Computed values

Ga2AlNP2 (space group Imm2)
functional: LDA
conventional cell volume (12 atoms): 194.8 Å³

La2Rh2Sb (space group Immm)
functional: r2SCAN+SOC
conventional cell volume (10 atoms): 233.0 Å³

Au3NbSe2S2 (space group Cmm2)
functional: PBE
conventional cell volume (Z = 2): 440.8 Å³

PbSi (space group F-43m)
functional: PBE
conventional cell volume (8 atoms): 248.3 Å³

InGa3P3Sb (space group P3m1)
functional: r2SCAN+D3(BJ)-ATM+SOC
conventional cell volume (8 atoms): 187.2 Å³
volume per atom: 23.40 Å³

EuOsGa3 (space group Pm-3m)
functional: PBE+U
conventional cell volume: 283.2 Å³
number of formula units Z: 3

CrSbSe2 (space group R-3m)
functional: r2SCAN
conventional cell volume (hexagonal axes): 287.0 Å³
number of formula units Z: 3

Hf2ZrTi3N6 (space group C2/m)
functional: r2SCAN
conventional cell volume: 256.0 Å³
number of formula units Z: 2

Ni3InP5 (space group Pm)
functional: r2SCAN+rVV10
conventional cell volume: 1043 Å³
number of formula units Z: 8
volume per atom: 14.49 Å³

Mg2Ni8P (space group P4/mmm)
functional: PBE
conventional cell volume: 131.8 Å³
number of atoms in the cell: 11
volume per atom: 11.98 Å³

MgZnF2 (space group R-3m)
functional: PBEsol
conventional cell volume (hexagonal axes, 12 atoms): 197.9 Å³

Pd5Au2Zn2 (space group C2/m)
functional: PBEsol
conventional cell volume: 266.2 Å³
number of atoms in the cell: 18

TaCoTe5 (space group Cmcm)
functional: rVV10
conventional cell volume (28 atoms): 760.5 Å³

BaSr3Ca4Co4(PO4)8 (space group P1)
functional: r2SCAN+U
conventional cell volume: 664.6 Å³
number of formula units Z: 1

B2 HoRh
functional: r2SCAN+D3
conventional cell volume: 38.00 Å³
number of formula units Z: 1
volume per atom: 19.00 Å³

Zn2C (space group Fm-3m)
functional: r2SCAN
conventional cell volume (Z = 4): 137.2 Å³

Ni4Sn3Sb (space group Cm)
functional: SevenNet-l3i5 (machine-learned potential)
conventional cell volume: 279.0 Å³
number of atoms in the cell: 16

MgAuAs (space group P63/mmc)
functional: r2SCAN
conventional cell volume (Z = 2): 118.9 Å³

Co2AlSi (space group P4/mmm)
functional: HSE06
conventional cell volume (Z = 1): 43.29 Å³
volume per atom: 10.82 Å³

Te (space group P3121)
functional: PBEsol
remark: doubtful: it relaxed to a cell whose proportions differ from the given one's by over 8%
conventional cell volume: 96.16 Å³
number of atoms in the cell: 3

CaAu4Ge2 (space group Cmmm)
functional: r2SCAN
conventional cell volume: 276.4 Å³
number of formula units Z: 2

MgIn2TiN4 (space group P-6m2)
functional: PBEsol
conventional cell volume: 105.5 Å³
number of formula units Z: 1
volume per atom: 13.19 Å³

SnO2 (space group I-42d)
functional: r2SCAN+D3(BJ)-ATM
conventional cell volume (12 atoms): 259.4 Å³
volume per atom: 21.62 Å³

MnSn2 (space group I4/mcm)
functional: r2SCAN
conventional cell volume (Z = 4): 252.8 Å³
volume per atom: 21.07 Å³

AuCu2Zn (space group P4/mmm)
functional: r2SCAN+SOC
conventional cell volume: 53.86 Å³
number of atoms in the cell: 4

SrK2SiS3Se (space group P1)
functional: r2SCAN0+SOC
conventional cell volume: 212.4 Å³
number of formula units Z: 1
volume per atom: 26.55 Å³

MgPd3Cu2 (space group P-3m1)
functional: PET-MAD-S 1.6 (machine-learned potential)
conventional cell volume: 83.70 Å³
number of atoms in the cell: 6

SbAsTe3 (space group P-3m1)
functional: rev-vdW-DF2
conventional cell volume (10 atoms): 309.5 Å³

Mg5Ag6Sn (space group Cmmm)
functional: r2SCAN
conventional cell volume: 441.8 Å³
number of formula units Z: 2

CdZn15 (space group P-6m2)
functional: r2SCAN+rVV10
conventional cell volume: 234.2 Å³
number of atoms in the cell: 16

Mg3HgGe2Se8 (space group C2)
functional: optB88-vdW
conventional cell volume (28 atoms): 764.1 Å³

HfTi2SiC4 (space group P3m1)
functional: PET-OMat-S+D3(BJ) (machine-learned potential)
conventional cell volume (Z = 1): 102.9 Å³